First-principles data

[TPSS] ScAlIr₂ in P4/mmm (remark: doubtful: it includes the strain energy of another functional's geometry): ΔE_mix vs. Pm-3m ScIr and Pm-3m AlIr = 3.084 meV per atom